[DFT-PBEsol] ordered Zr₀.₇₅Hf₀.₂₅O₂ (space group Pmm2), under +1.5% shear between [100] and [010]: energy relative to the unstrained cell = 1.350 meV/atom, shear stress = 2.613 GPa
[r2SCAN+rVV10] AgCl₆InNa (space group P312): energy of formation = -1.29 eV/atom
[DFT (r2SCAN)] Ra2HgF8 (space group Immm): energy of formation = -2.71 eV/atom
[r2SCAN+rVV10] Ba2Sr2Bi2S (space group I4/mmm): mean Bader basin volume (Ba) = 34.3 Å³, mean Bader basin volume (Sr) = 20.6 Å³, mean Bader basin volume (Bi) = 68.9 Å³, mean Bader basin volume (S) = 30.5 Å³